Sc2Zr2FeRuCo2 (I4mm) | DFT-HSE06 | cell volume (16 atoms): 253.2 Å³
La2Pt4InCd3 (P-4m2) | PET-MAD-S 1.6 (machine-learned potential) | unit-cell volume: 220.0 Å³ | number of formula units Z: 1
calcium gold indium sulfide CaAu2InS4 (I-42m) | DFT-HSE06 | volume of the conventional unit cell: 351.1 Å³ | number of atoms in the cell: 16
ZrHf3N4O2 (Amm2) | DFT-r2SCAN | cell volume V (20 atoms): 346.3 Å³
Li8Ge2SO7 (Pm) | DFT-PBE | volume of the conventional unit cell (Z = 1): 196.5 Å³
B3 aluminum phosphide | PET-OMAD-S+D3(BJ) (machine-learned potential) | unit cell volume: 159.7 Å³ | number of formula units Z: 4 | volume per atom: 19.96 Å³
antimony telluroiodide (SbTeI) (Pnma) | optB86b-vdW | conventional cell volume: 436.9 Å³ | number of formula units Z: 4
cadmium mercury zinc telluride CdHgZnTe3 (Imm2) | Stillinger-Weber (force field) | cell volume V (Z = 2): 382.8 Å³